DFT results

[r²SCAN, against HSE06's band edges] Ti2ON2 (space group P1, triclinic), point defect Y_{Ti}: defect's donor level, below the conduction-band bottom = 1.18 eV, defect's acceptor level, above the valence-band top = 0.91 eV, defect's deepest level, from the nearer band edge = 0.91 eV
[HSE06] indium gallium zinc oxide (InGaZnO4) (space group P2/m, monoclinic), V_{In}-Ga_{Zn} associate, an ordered alloy (remark: Ga_Zn–v_In can rearrange into a lower defect; shallow levels aren't counted): lowest stable charge = -2 e
[the study of doping limits (r²SCAN+rVV10, against HSE06's band edges)] calcium aluminum selenide (CaAl2Se4) (space group Cccm, orthorhombic): n-type doping limit below the conduction-band bottom = 1.17 eV, p-type doping limit above the valence-band top = 0.41 eV, higher doping limit = 1.17 eV
[LDA] cadmium zinc telluride (CdZn3Te4) (space group P-4m2, tetragonal): volume = 29 Å³ per atom
[r²SCAN] Ta2SiC (space group P63/mmc, hexagonal): bulk modulus = 237 GPa
[r²SCAN] iron silicide (FeSi64) (space group P-43m, cubic), (100)-oriented surface, top layer 8 Si, then 8 Si, 8 Si, 8 Si, 8 Si, 8 Si and FeSi8, from the bulk band edges: surface electron affinity = 4.4 eV
[r²SCAN] PtAu5Cu6 (space group Immm), (001) surface, 17.7 Å film: work function = 4.9 eV
[r²SCAN] Ti8CN3 (space group C2/m, monoclinic): states at the Fermi level = 0.61 per eV per atom
[r²SCAN+rVV10 with HSE06 band edges] I4/mmm WSi2(101) on I-4 BPO4(100) (remark: this method failed a lab check: a barrier's change between two metals on one substrate): electron barrier = 2.57 eV, hole barrier = 7.07 eV
[r²SCAN+rVV10] Ta2Rb3BS11 (space group Cc, monoclinic): energy of formation = -1.0 eV per atom
[r²SCAN] Ti-Al-Bi compound Ti5AlBi3 (space group P63/mcm, hexagonal): energy of formation = -0.2 eV per atom
[r²SCAN] Ti3SiN4 (space group Pm-3m, cubic): elastic constant (C11) = 488 GPa, elastic constant (C12) = 128 GPa, elastic constant (C44) = 98.9 GPa
[HSE06] hafnium titanium oxide (HfTi2O6) (space group C2/m, monoclinic): computed band gap = 4.7 eV
[r²SCAN] thallium cerium manganese sulfide (TlCeMnS3) (space group Pnma, orthorhombic): mean Bader charge (Tl) = 0.61 e, mean Bader charge (Ce) = 1.90 e, mean Bader charge (Mn) = 1.16 e, mean Bader charge (S) = -1.22 e
[r²SCAN+rVV10] D0a TaNi3(100)/cubic AlAs(110) junction (remark: this method failed a lab check: work of separation): work of separation = 2.49 J/m²
[r²SCAN] Ru-Pt-Ag compound RuPtAg (space group P4/nmm, tetragonal): colour CIELAB (L*) = 90, colour CIELAB (a*) = -3, colour CIELAB (b*) = 6, colour CIELAB (C*) = 6
[r²SCAN] Ti-Ni-Al compound TiNi2Al3 (space group P4/mmm, tetragonal): hydrostatic bulk modulus = 149 GPa
[r²SCAN+rVV10 with HSE06 band edges] Pd(001) on a BaSO4(001) substrate: electron barrier = 4.50 eV
[HSE06] β-AlCaNaF6(10-10) surface, top layer F, then F, F and NaCaAl, from the bulk band edges: surface ionization energy = 10.9 eV
[PET-OMat-S (machine-learned potential)] SnGeSi4 (space group I-4m2, tetragonal): energy of formation = 0.1 eV per atom
[r²SCAN+U and HSE06] magnesium manganese molybdenum oxide (Mg2MnMoO6) (space group P1, triclinic) (remark: signs depend on the cell's orientation): piezoelectric stress coefficient (e21) = 0.05 C/m², piezoelectric stress coefficient (e22) = 0.08 C/m², piezoelectric stress coefficient (e23) = -0.10 C/m², piezoelectric stress coefficient (e24) = 0.49 C/m², piezoelectric stress coefficient (e25) = -0.28 C/m², piezoelectric stress coefficient (e26) = -0.12 C/m²
[r²SCAN] Sr-Ag-Au compound SrAg2Au (space group Cmcm, orthorhombic): states at the Fermi level = 0.31 per eV per atom
[PBEsol] GdMgAsO (space group P4/nmm) (remark: doubtful): hole mass (harmonic mean over directions) = 0.467 m_e
[HSE06] Ti6HfAl (space group P-6m2): computed band gap = 0.0 eV